Calculations on MgNi14Ir (Amm2) with DFT-r2SCAN yield a magnitude of the Ir spin magnetic moment with spin-orbit coupling of 0.46 μ_B and a total ms (with SOC) of 10.06 μB per formula unit. Calculations on C12H12N4S2 (P21/c) with r2SCAN+rVV10 yield a hole eff. mass (20° from bc-plane normal) of 2.4 m0, an effective hole mass parallel to b of 2.5 m0 and an effective hole mass 7° away from the [10−1] direction of 11 m0.